First-principles data

Within DFT-PBE, TaSiC2 (space group P3m1) is found to have a volume of the conventional unit cell of 49.96 Å³ and a number of atoms in the cell of 4.

Within DFT-r2SCAN, Cu2HgSiO4 (space group Pmn21) is found to have a cell volume V of 192.0 Å³ and a number of formula units Z of 2.

Pb4S3Te (space group C2/m) was studied in DFT (LDA), where its cell volume equals 433.0 Å³, its number of formula units Z equals 2 and its volume per atom equals 27.06 Å³.

B32 LiIn was studied in DFT-r2SCAN, where its volume of the unit cell (Z = 8) equals 316.9 Å³.

NbAu3 (space group P4/nmm) was studied in DFT-PBEsol, where its unit cell volume (8 atoms) equals 138.1 Å³ and its volume per atom equals 17.26 Å³.

Within DFT-PBEsol, Mg2STe (space group Fdd2) is found to have a cell volume V of 876.6 Å³ and a number of formula units Z of 8.

Ta2SSe3 (space group P3m1) was studied in PBE+D3(BJ), where its unit-cell volume (6 atoms) equals 121.8 Å³.

Cu2Mg(PO4)2 (space group P1) was studied in r2SCAN+U, where its volume of the unit cell (13 atoms) equals 142.0 Å³ and its volume per atom equals 10.92 Å³.

Na3Li3ZnF8 (space group R-3m) was studied in DFT-r2SCAN, where its conventional cell volume (hexagonal axes, Z = 3) equals 487.8 Å³.

ordered PbSe0.5S0.25Te0.25 (space group Cmmm) was studied in DFT-r2SCAN, where its unit cell volume equals 480.0 Å³ and its number of atoms in the cell equals 16.

Within LAK, ordered Na0.5Li2.5P (space group P4/mmm) is found to have a unit cell volume (8 atoms) of 111.3 Å³.

Within DFT-r2SCAN, Bi(IO3)3 (space group P2_1/c) is found to have a unit-cell volume of 815.9 Å³ and a number of atoms in the cell of 52.